r2SCAN predicts that monoclinic Au$_{8}$Ge$_{2}$Mg (C2/m, monoclinic) has a Fermi-level density of states of 0.33 per eV per atom.

r2SCAN predicts that tetragonal ordered SrMg$_{0.5}$Zn$_{1.5}$Ag$_{2}$ (P$\bar{4}$m2, tetragonal) has a Fermi-level density of states of 0.44 per eV per atom.

r2SCAN gives monoclinic BiHfTi$_{3}$ (C2/m, monoclinic) a Fermi-level density of states of 0.48 per eV per atom.

r2SCAN gives hexagonal Ga$_{2}$RhY$_{6}$ (P$\bar{6}$2m, hexagonal) a Fermi-level density of states of 0.41 per eV per atom.

r2SCAN predicts that antiperovskite CMgNi$_{3}$ has a Fermi-level density of states of 0.96 per eV per atom.

r2SCAN gives tetragonal B$_{2}$Co$_{2}$N$_{3}$Sc$_{3}$ (I4/mmm, tetragonal) a Fermi-level density of states of 0.23 per eV per atom.

r2SCAN predicts that orthorhombic LaPtY$_{2}$ (Cmcm, orthorhombic) has a Fermi-level density of states of 0.89 per eV per atom.

r²SCAN+rVV10 gives orthorhombic Bi$_{5}$Ca$_{2}$Sr$_{4}$ (Ibam, orthorhombic) a Fermi-level density of states of 0.34 per eV per atom.

r2SCAN predicts that tetragonal Au$_{2}$NSr$_{4}$ (I4/mmm, tetragonal) has a Fermi-level density of states of 0.42 per eV per atom.

r2SCAN predicts that tetragonal ordered FeGa$_{0.5}$Al$_{0.5}$ (I4/mmm, tetragonal) has a Fermi-level density of states of 0.38 per eV per atom.

r2SCAN predicts that rhombohedral CdNPPu (R$\bar{3}$m, rhombohedral) has a Fermi-level density of states of 0.18 per eV per atom.

r2SCAN gives cubic GaSnTi$_{6}$ (Pm$\bar{3}$, cubic) a Fermi-level density of states of 0.87 per eV per atom.

r2SCAN gives monoclinic Ta$_{4}$W$_{3}$ (Cm, monoclinic) a Fermi-level density of states of 0.75 per eV per atom.

r2SCAN predicts that Np2N (P-3m1) has a Fermi-level density of states of 1.06 per eV per atom.

r2SCAN gives tetragonal Ag$_{2}$AuPd$_{9}$ (P4/mmm, tetragonal) a Fermi-level density of states of 1.12 per eV per atom.

r2SCAN gives monoclinic C$_{3}$Mn$_{2}$U$_{2}$ (C2/m, monoclinic) a Fermi-level density of states of 0.66 per eV per atom.

r2SCAN predicts that orthorhombic In$_{5}$Ir$_{2}$Y (Immm, orthorhombic) has a Fermi-level density of states of 0.36 per eV per atom.

r2SCAN gives hexagonal Bi$_{2}$MnTi$_{6}$ (P$\bar{6}$2m, hexagonal) a Fermi-level density of states of 0.64 per eV per atom.

r2SCAN gives orthorhombic C$_{4}$Nb$_{3}$Zr (Cmmm, orthorhombic) a Fermi-level density of states of 0.36 per eV per atom.

r2SCAN gives tetragonal BiSn$_{8}$ (I4/mmm, tetragonal) a Fermi-level density of states of 0.50 per eV per atom.

r²SCAN+rVV10 predicts that hexagonal BaPtTe (P$\bar{6}$m2, hexagonal) has a Fermi-level density of states of 0.058 per eV per atom.

r2SCAN predicts that Sr3Ag4Sn4 (Immm) has a Fermi-level density of states of 0.40 per eV per atom.

r2SCAN gives WFe4Ni (F-43m) a Fermi-level density of states of 0.87 per eV per atom.

r2SCAN gives monoclinic Ca$_{4}$CuPt (C2/c, monoclinic) a Fermi-level density of states of 0.53 per eV per atom.

r2SCAN predicts that tetragonal B$_{4}$Co$_{4}$U (P4$_{2}$/nmc, tetragonal) has a Fermi-level density of states of 0.41 per eV per atom.

r2SCAN predicts that orthorhombic Al$_{4}$CuY$_{3}$ (Pmmn, orthorhombic) has a Fermi-level density of states of 0.57 per eV per atom.

r2SCAN gives monoclinic AgBa$_{3}$Sn$_{3}$ (C2/m, monoclinic) a Fermi-level density of states of 0.40 per eV per atom.

r2SCAN predicts that tetragonal AgNiPt$_{6}$ (P4/mmm, tetragonal) has a Fermi-level density of states of 0.85 per eV per atom.

r2SCAN gives trigonal S$_{3}$Sr$_{2}$Y (P$\bar{3}$m1, trigonal) a Fermi-level density of states of 0.23 per eV per atom.

r2SCAN gives monoclinic Au$_{2}$BaLa (P2$_{1}$/m, monoclinic) a Fermi-level density of states of 0.89 per eV per atom.

r2SCAN predicts that orthorhombic Co$_{3}$Ge$_{5}$Sm$_{2}$ (Ibam, orthorhombic) has a Fermi-level density of states of 0.49 per eV per atom.

r2SCAN predicts that orthorhombic AlCoV (Cmcm, orthorhombic) has a Fermi-level density of states of 0.43 per eV per atom.